With DFT-PBEsol, we obtain for Nb₄C₃P (R3̄m) a cell volume (hexagonal axes) of 293.3 Å³ and a number of formula units Z of 3.
Calculations on InHSe (P1̄) with rev-vdW-DF2 yield a volume of the conventional unit cell of 151.8 Å³ and a number of atoms in the cell of 6.